Simulation summary

Ti2CdC (P63/mmc) | r2SCAN meta-GGA | convex hull distance ΔE_hull: 14 meV per atom | crystal binding energy relative to isolated atoms: 5.14 eV per atom | DOS at EF: 0.46 per eV per atom | γ_band: 4.36 mJ/(mol K²) | ρ: 6.13 g cm⁻³